{"formula": "Re3Ag gate electrode on a-Al2O3", "xc": "r²SCAN with HSE06 band edges", "remark": "a learned potential made the glass; doubtful", "hole barrier [eV]": 4.27}
{"formula": "Ce2TaWN6 (cerium tantalum tungsten nitride)", "sg": "P21/c", "xc": "DFT (r2SCAN)", "field gradient Vzz (Ta) [×10²¹ V/m²]": -6.49, "field gradient's asymmetry (Ta)": 0.70, "quadrupole coupling size (Ta) [MHz]": 497, "highest NQR line (Ta) [MHz]": 101, "field gradient Vzz (W) [×10²¹ V/m²]": -8.32, "field gradient's asymmetry (W)": 0.47}